First-principles data

compound & symmetry & method & conventional cell volume [Å³] & number of atoms in the cell \\
\hline
V2RuRh & Pmmm & r2SCAN & 107.8 & 8 \\